When C7H11N3O2S [No. 2] is calculated with r2SCAN+rVV10, the electrons per atom (filled shells, C 2p) is 2.8, the band centre from the valence band top (filled shells, C 2p) is -4.99 eV, the electrons per atom (filled shells, H 1s) is 0.7, the band centre from the valence band top (filled shells, H 1s) is -5.11 eV, the electrons per atom (filled shells, O 2p) is 4.4 and the band centre from the valence band top (filled shells, O 2p) is -3.50 eV.
When ZrTa5Nb4 [No. 123] is calculated with r²SCAN, the electrons per atom (filled shells, Zr 4d) is 3.1, the band centre from the Fermi level (filled shells, Zr 4d) is -1.48 eV, the electrons per atom (filled shells, Ta 5d) is 3.9, the band centre from the Fermi level (filled shells, Ta 5d) is -1.62 eV, the electrons per atom (filled shells, Nb 4d) is 4.3 and the band centre from the Fermi level (filled shells, Nb 4d) is -1.72 eV.
When YScCuAg [P4mm] is calculated with r²SCAN, the electrons per atom (filled shells, Ag 4d) is 9.7 and the band centre from the Fermi level (filled shells, Ag 4d) is -5.34 eV.
When L12 Pt3Ga is calculated with r²SCAN, the electrons per atom (filled shells, Pt 5d) is 8.9, the band centre from the Fermi level (filled shells, Pt 5d) is -3.43 eV, the electrons per atom (filled shells, Ga 4s) is 1.3, the band centre from the Fermi level (filled shells, Ga 4s) is -6.59 eV, the electrons per atom (filled shells, Ga 4p) is 2.1 and the band centre from the Fermi level (filled shells, Ga 4p) is -4.92 eV.
We ran r²SCAN on Li4FePo3O12 [No. 3] and found that its electrons per atom (filled shells, Fe 3d) is 5.7, its band centre from the valence band top (filled shells, Fe 3d) is -4.17 eV, its electrons per atom (filled shells, Po 6p) is 1.4, its band centre from the valence band top (filled shells, Po 6p) is -5.39 eV, its electrons per atom (filled shells, O 2p) is 5.0 and its band centre from the valence band top (filled shells, O 2p) is -2.86 eV.
When Nb3WFe8 [No. 156] is calculated with r²SCAN, the electrons per atom (filled shells, Nb 4d) is 4.4, the band centre from the Fermi level (filled shells, Nb 4d) is -2.39 eV, the electrons per atom (filled shells, W 5d) is 5.1, the band centre from the Fermi level (filled shells, W 5d) is -2.21 eV, the electrons per atom (filled shells, Fe 3d) is 6.7 and the band centre from the Fermi level (filled shells, Fe 3d) is -2.69 eV.
We ran r²SCAN on Y5Fe2B6 [R-3m] and found that its electrons per atom (filled shells, Y 4d) is 2.1, its band centre from the Fermi level (filled shells, Y 4d) is -1.63 eV, its electrons per atom (filled shells, Fe 3d) is 6.8, its band centre from the Fermi level (filled shells, Fe 3d) is -1.91 eV, its electrons per atom (filled shells, B 2p) is 2.5 and its band centre from the Fermi level (filled shells, B 2p) is -4.37 eV.
When Cs2Ce(BO3)2 [R-3m] is calculated with r²SCAN, the electrons per atom (filled shells, B 2p) is 1.0, the band centre from the valence band top (filled shells, B 2p) is -4.04 eV, the electrons per atom (filled shells, O 2p) is 4.9 and the band centre from the valence band top (filled shells, O 2p) is -2.49 eV.
When Sr2Ga7Ge [P-4m2] is calculated with r²SCAN, the electrons per atom (filled shells, Ge 4p) is 2.7 and the band centre from the Fermi level (filled shells, Ge 4p) is -3.61 eV.
When SrGaAl [No. 129] is calculated with r²SCAN, the electrons per atom (filled shells, Ga 4s) is 1.3, the band centre from the Fermi level (filled shells, Ga 4s) is -6.19 eV, the electrons per atom (filled shells, Ga 4p) is 2.8, the band centre from the Fermi level (filled shells, Ga 4p) is -2.42 eV, the electrons per atom (filled shells, Al 3p) is 2.1 and the band centre from the Fermi level (filled shells, Al 3p) is -3.75 eV.
We ran r²SCAN on huntite-type TmAl3(BO3)4 and found that its electrons per atom (filled shells, Tm 5d) is 1.1, its band centre from the valence band top (filled shells, Tm 5d) is -3.18 eV, its electrons per atom (filled shells, Al 3p) is 0.7, its band centre from the valence band top (filled shells, Al 3p) is -4.45 eV, its electrons per atom (filled shells, B 2p) is 1.0 and its band centre from the valence band top (filled shells, B 2p) is -4.72 eV.
When TlPdIO6 [No. 149] is calculated with r²SCAN, the electrons per atom (filled shells, Tl 6s) is 1.9, the band centre from the valence band top (filled shells, Tl 6s) is -2.09 eV, the electrons per atom (filled shells, Tl 6p) is 0.4, the band centre from the valence band top (filled shells, Tl 6p) is -3.25 eV, the electrons per atom (filled shells, Pd 4d) is 7.9 and the band centre from the valence band top (filled shells, Pd 4d) is -3.70 eV.
We ran r²SCAN on YTi2Pd9 [No. 123] and found that its electrons per atom (filled shells, Y 4d) is 2.0, its band centre from the Fermi level (filled shells, Y 4d) is -2.97 eV, its electrons per atom (filled shells, Ti 3d) is 2.6, its band centre from the Fermi level (filled shells, Ti 3d) is -2.60 eV, its electrons per atom (filled shells, Pd 4d) is 9.3 and its band centre from the Fermi level (filled shells, Pd 4d) is -3.11 eV.
We ran r²SCAN on Sr2Pd3Al5 [No. 72] and found that its electrons per atom (filled shells, Pd 4d) is 9.4, its band centre from the Fermi level (filled shells, Pd 4d) is -3.57 eV, its electrons per atom (filled shells, Al 3p) is 2.3 and its band centre from the Fermi level (filled shells, Al 3p) is -2.62 eV.
When BaZn2GaGe [No. 107] is calculated with r²SCAN, the electrons per atom (filled shells, Ga 4p) is 3.1, the band centre from the Fermi level (filled shells, Ga 4p) is -2.41 eV, the electrons per atom (filled shells, Ge 4s) is 1.6, the band centre from the Fermi level (filled shells, Ge 4s) is -8.35 eV, the electrons per atom (filled shells, Ge 4p) is 3.8 and the band centre from the Fermi level (filled shells, Ge 4p) is -2.46 eV.
When Hf2Ru3Sn [No. 123] is calculated with r²SCAN, the electrons per atom (filled shells, Hf 5d) is 2.8, the band centre from the Fermi level (filled shells, Hf 5d) is -3.39 eV, the electrons per atom (filled shells, Ru 4d) is 7.5, the band centre from the Fermi level (filled shells, Ru 4d) is -3.05 eV, the electrons per atom (filled shells, Sn 5s) is 1.2 and the band centre from the Fermi level (filled shells, Sn 5s) is -9.32 eV.
We ran r²SCAN on SnTa3(PO4)6 [No. 146] and found that its electrons per atom (filled shells, Sn 5s) is 0.6, its band centre from the valence band top (filled shells, Sn 5s) is -12.80 eV, its electrons per atom (filled shells, Sn 5p) is 0.8, its band centre from the valence band top (filled shells, Sn 5p) is -9.55 eV, its electrons per atom (filled shells, Ta 5d) is 2.2 and its band centre from the valence band top (filled shells, Ta 5d) is -7.76 eV.
When MgPtZn2 [Fm-3m] is calculated with r²SCAN, the electrons per atom (filled shells, Pt 5d) is 9.4, the band centre from the Fermi level (filled shells, Pt 5d) is -3.63 eV, the electrons per atom (filled shells, Zn 3d) is 10 and the band centre from the Fermi level (filled shells, Zn 3d) is -7.77 eV.
We ran r²SCAN on CoB [Cmcm] and found that its electrons per atom (filled shells, Co 3d) is 7.8, its band centre from the Fermi level (filled shells, Co 3d) is -2.43 eV, its electrons per atom (filled shells, B 2p) is 2.6 and its band centre from the Fermi level (filled shells, B 2p) is -5.79 eV.
When Nb2Te3O11 [No. 18] is calculated with r²SCAN, the electrons per atom (filled shells, Nb 4d) is 2.5, the band centre from the valence band top (filled shells, Nb 4d) is -4.03 eV, the electrons per atom (filled shells, Te 5s) is 1.4, the band centre from the valence band top (filled shells, Te 5s) is -8.07 eV, the electrons per atom (filled shells, Te 5p) is 1.8 and the band centre from the valence band top (filled shells, Te 5p) is -4.55 eV.
When Sc2Co2In [No. 65] is calculated with r²SCAN, the electrons per atom (filled shells, In 5p) is 2.5 and the band centre from the Fermi level (filled shells, In 5p) is -2.31 eV.
When Ir4Pt [No. 87] is calculated with r²SCAN, the electrons per atom (filled shells, Ir 5d) is 7.8, the band centre from the Fermi level (filled shells, Ir 5d) is -3.83 eV, the electrons per atom (filled shells, Pt 5d) is 8.8 and the band centre from the Fermi level (filled shells, Pt 5d) is -4.43 eV.
We ran r2SCAN+rVV10 on TlHg2PaCl6 [No. 225] and found that its electrons per atom (filled shells, Pa 5f) is 1.6, its band centre from the valence band top (filled shells, Pa 5f) is -2.47 eV, its electrons per atom (filled shells, Cl 3p) is 5.2 and its band centre from the valence band top (filled shells, Cl 3p) is -2.67 eV.
We ran r2SCAN+rVV10 on Ba2MnScSe5 [No. 36] and found that its electrons per atom (filled shells, Ba 5p) is 6.0, its band centre from the Fermi level (filled shells, Ba 5p) is -12.33 eV, its electrons per atom (filled shells, Mn 3d) is 5.3, its band centre from the Fermi level (filled shells, Mn 3d) is -2.94 eV, its electrons per atom (filled shells, Sc 3d) is 1.6 and its electrons per atom (filled shells, Se 4p) is 5.0.
We ran r2SCAN+rVV10 on C9H11NOS [No. 2] and found that its electrons per atom (filled shells, N 2p) is 3.6, its band centre from the valence band top (filled shells, N 2p) is -6.15 eV, its electrons per atom (filled shells, S 3p) is 4.4 and its band centre from the valence band top (filled shells, S 3p) is -1.35 eV.
We ran r²SCAN on BaLa2In3 [No. 123] and found that its electrons per atom (filled shells, In 5s) is 1.3, its band centre from the Fermi level (filled shells, In 5s) is -5.25 eV, its electrons per atom (filled shells, In 5p) is 2.2 and its band centre from the Fermi level (filled shells, In 5p) is -1.34 eV.
When Pb2CoTeO6 [No. 2] is calculated with r2SCAN+U, the electrons per atom (filled shells, Te 5s) is 0.7, the band centre from the valence band top (filled shells, Te 5s) is -9.91 eV, the electrons per atom (filled shells, Te 5p) is 1.2, the band centre from the valence band top (filled shells, Te 5p) is -5.94 eV, the electrons per atom (filled shells, O 2p) is 5.0 and the band centre from the valence band top (filled shells, O 2p) is -2.73 eV.
We ran r2SCAN+rVV10 on Mg2CdSe3 [No. 9] and found that its electrons per atom (filled shells, Cd 4d) is 10, its band centre from the valence band top (filled shells, Cd 4d) is -7.37 eV, its electrons per atom (filled shells, Se 4p) is 5.3 and its band centre from the valence band top (filled shells, Se 4p) is -1.55 eV.
When Cs2B12Cl12 [No. 202] is calculated with r2SCAN+rVV10, the electrons per atom (filled shells, Cs 5p) is 6.0, the band centre from the valence band top (filled shells, Cs 5p) is -6.56 eV, the electrons per atom (filled shells, B 2p) is 2.3, the electrons per atom (filled shells, Cl 3p) is 5.3 and the band centre from the valence band top (filled shells, Cl 3p) is -2.30 eV.
We ran r2SCAN+U on Sr2Co2O5 [No. 123] and found that its electrons per atom (filled shells, Co 3d) is 6.9, its band centre from the valence band top (filled shells, Co 3d) is -4.48 eV, its electrons per atom (filled shells, O 2p) is 5.2 and its band centre from the valence band top (filled shells, O 2p) is -2.58 eV.
When Hf3Ti2Sn3 [No. 193] is calculated with r²SCAN, the electrons per atom (filled shells, Hf 5d) is 3.1, the band centre from the Fermi level (filled shells, Hf 5d) is -2.00 eV, the electrons per atom (filled shells, Ti 3d) is 3.0, the band centre from the Fermi level (filled shells, Ti 3d) is -1.37 eV, the electrons per atom (filled shells, Sn 5s) is 1.3 and the band centre from the Fermi level (filled shells, Sn 5s) is -8.26 eV.
We ran r²SCAN on CaLa2Rh4Ga3 [No. 115] and found that its electrons per atom (filled shells, La 5d) is 1.9, its band centre from the Fermi level (filled shells, La 5d) is -2.59 eV, its electrons per atom (filled shells, La 4f) is 0.2, its band centre from the Fermi level (filled shells, La 4f) is -1.82 eV, its electrons per atom (filled shells, Rh 4d) is 8.5 and its band centre from the Fermi level (filled shells, Rh 4d) is -2.36 eV.